Calculated properties

* CeBiOS2 (P4/nmm): r2SCAN+rVV10 energy barrier for interlayer sliding 14.74 meV/Å², sliding energy barrier (higher value if there are two interlayer gaps) 14.74 meV/Å²
* CoNbTe2 (P21/c): r2SCAN+rVV10 energy barrier for interlayer sliding 5.04 meV/Å², sliding energy barrier (higher value if there are two interlayer gaps) 5.04 meV/Å²
* Tl2Ge3S4 (P-3m1): r2SCAN+rVV10 energy barrier for interlayer sliding 2.19 meV/Å²
* Bi2S3 (P-3c1): r2SCAN+rVV10 energy barrier for interlayer sliding 0.58 meV/Å², sliding energy barrier (higher value if there are two interlayer gaps) 0.58 meV/Å²